r2SCAN run on Zn3NbTi2 (P4/mmm) finished: absorption cross section per unit volume of a small sphere in water from 400 to 700 nm = 14 μm²/μm³, absorption cross section per unit volume of a small sphere in water from 700 to 1350 nm = 6.1 μm²/μm³
r2SCAN+rVV10 run on Ta4PdCo2Se12 (C2/m) finished: interlayer slip barrier per unit area = 3.58 meV/Å², sliding barrier ΔE_slide (larger value if there are two inequivalent gaps) = 3.58 meV/Å²
HSE06 run on K3Os(SO2)(CN)4·H2O (100) (P-1), outermost layer half a layer of K, subsurface H, from the bulk band edges finished: surface EA = 1.69 eV
r2SCAN+rVV10 run on NpSc3K3Te8 (R-3m) finished: Bader volume averaged over K sites = 22.5 Å^3, Bader volume averaged over Sc sites = 11.9 Å^3, Bader volume averaged over Np sites = 22.1 Å^3, Bader volume averaged over Te sites = 47.9 Å^3
r2SCAN run on Fe4MgP12 (Im-3) finished: energy span of the magnon dispersion = 116 meV
TPSS run on CoRuZrSc (P4mm), +1.2% biaxial strain in the (100) plane finished: calculated E_g = 0.00 eV
r2SCAN+rVV10 run on H3Br2I (Cmc21) finished: magnitude of C_Q(Br) = 465 MHz, frequency of the uppermost Br NQR line = 233 MHz
r2SCAN run on Co2Fe7Lu3 (01-12) (R-3m) finished: work function = 3.80 eV
r2SCAN run on Ru5Hf4Y (P4/mmm) finished: K_0 = 185 GPa
r2SCAN run on Ti5FeCo4 (P4/mmm) finished: ρ × λ (worst axis) = 14.4 ×10⁻¹⁶ Ω m², spin polarization P of the electric current = 57 %
r2SCAN run on Ni2CrB4 (Immm) finished: partial DOS of Cr 3d states at E_F per eV and Cr atom = 0.58, partial DOS of Ni 3d states at E_F per eV and Ni atom = 0.52, partial DOS of B 2p states at E_F per eV and B atom = 0.14
r2SCAN run on Ti5FeOs2O (P4/mmm) (remark: the magnetic order is undecided) finished: maximum on-site magnetic moment = 1.34 Bohr magnetons, net magnetization = 0.02 T, absolute DOS spin polarization at E_F = 26 %, lowest energy among non-FM spin configurations, referenced to FM = -1 meV per magnetic atom
r2SCAN with HSE06 band edges run on crystalline Mo3NbN4 in contact with amorphous ZrO2, with 7 interfacial O atoms per nm² (remark: a learned potential made the glass; doubtful) finished: p-type barrier height = 2.967 eV
r2SCAN with HSE06 band edges run on Cr2GaRbO8 (C2/m), Si-on-Ga substitution (Si_Ga) (remark: further charges may be stable) finished: PL FWHM (300 K, hole capture, initial charge 0) = 0.63 eV
LDA run on MgO (Fm-3m) finished: K_0 = 173 GPa [expt.: bulk modulus = 160 GPa (periclase, isothermal)]
r2SCAN + SOC run on ReLa2O5 (I4/m), conduction-band electrons (remark: The undoped crystal's own electrons and holes change the coefficient by 10 μV/K or more up to 10¹⁹ per cm³ at 900 K, and the second set's often at heavier doping and lower temperature too. Those values, of which some even have their sign reversed, hang on the gap, and on giving electrons and holes the same relaxation time. r2SCAN usually makes a gap too narrow. HSE06 gives these bands a gap of 1.98 eV) finished: thermoelectric power (TEP) at 600 K with doping of 1e+18 per cubic centimetre = -756 μV/K, thermoelectric power (TEP) at 600 K with doping of 1e+19 per cubic centimetre = -559 μV/K, thermoelectric power (TEP) at 600 K with doping of 1e+20 per cubic centimetre = -360 μV/K, thermoelectric power (TEP) at 600 K with doping of 1e+21 per cubic centimetre = -157 μV/K